Calculated properties

Compound	Space group	Theory	Result
Sc2MgIr2	Immm	r²SCAN	conventional cell volume (Z = 2) 182.4 Å³; volume per atom 18.24 Å³
zinc blende MgSe	-	PBEsol	conventional cell volume (8 atoms) 209.2 Å³